First-principles data

r²SCAN+rVV10 predicts that NbSeCl3 (space group P2/c, #13) (remark: without LO-TO splitting) has a highest Γ-point phonon frequency of 375 cm^-1.